Calculated properties

| Crystal | Symmetry | System | Method | Remark | Result |
|---|---|---|---|---|---|
| K3Pu3SbS8 | R-3m | - | r2SCAN+rVV10 | - | volume 27.8 Å³/atom |
| orthorhombic LuRuB$_4$ | No. 55 | - | r2SCAN | - | colour CIELAB (L*) 71; colour CIELAB (a*) 0.00; colour CIELAB (b*) -2; colour CIELAB (C*) 2 |
| hexagonal Sc$_5$Te$_3$ | No. 193 | - | r2SCAN | - | bulk modulus 74 GPa |
| tetragonal IrTaO$_4$ | No. 109 | - | r2SCAN | - | elastic constant (C11) 555 GPa; elastic constant (C12) 36.2 GPa; elastic constant (C13) 214 GPa; elastic constant (C33) 358 GPa; elastic constant (C44) 88.4 GPa; elastic constant (C66) 29.3 GPa |
| BiScTe3 | R3m | electrons | HSE06 + spin-orbit coupling | - | Seebeck coefficient at 600 K (doping 1e+19 per cm³) -81 μV/K; Seebeck coefficient at 600 K (doping 1e+20 per cm³) -100 μV/K |
| triclinic K$_2$Mo$_4$O$_{13}$ | - | - | r2SCAN + spin-orbit coupling | - | valence spin splitting 0.00 meV; valence spin splitting coefficient α 0.00 eV Å; conduction spin splitting 0.00 meV; conduction spin splitting coefficient α 0.00 eV Å |
| trigonal CsTlGeF$_6$ | No. 149 | - | r2SCAN shifted to the HSE06 gap | - | refractive index at long wavelengths 1.49; electronic permittivity 2.23; refractive index at 589 nm 1.51; birefringence at long wavelengths 0.014; birefringence at 589 nm 0.013; Abbe number 46 |
| orthorhombic Cs$_2$Ag$_2$ZrTe$_4$ | No. 21 | - | r2SCAN+rVV10 and r2SCAN | - | strongest infrared line 227 cm-1; strongest infrared line's intensity 129 km/mol; total infrared intensity 499 km/mol; highest polar longitudinal frequency 237 cm-1 |
| rhombohedral FrInSe$_2$ | No. 166 | - | MS0 | - | hole mass (harmonic mean over directions) 0.625 m_e |
| Cr2Na2Se6U | C2/m | - | r2SCAN | - | other spins edge below the valence band top 0.79 eV; other spins edge above the conduction band bottom 1.14 eV |
| delta-Pd$_2$Al$_3$ | - | (11$\bar{2}$0) in-plane biaxial strain of +2%, no out-of-plane cell relaxation | HSE06 | without LO-TO splitting | highest zone-center phonon 302 cm-1 |
| Mg5Al15O3 | P4/mmm | - | r2SCAN | - | formation energy -0.70 eV/atom |